r²SCAN predicts that CsCrO2 (No. 227) (remark: doubtful) has a cell volume of 621.5 Å³, a number of formula units Z of 8 and a volume per atom of 19.42 Å³.

r²SCAN predicts that Ba3FeN3 (No. 176) has a volume of the conventional unit cell of 316.0 Å³, a number of formula units Z of 2 and a volume per atom of 22.57 Å³.

LDA predicts that C15 TaCo2 has a cell volume (24 atoms) of 286.2 Å³.

HSE predicts that Ca2Ni3CuSi2 (No. 156) has a conventional cell volume of 136.5 Å³ and a number of formula units Z of 1.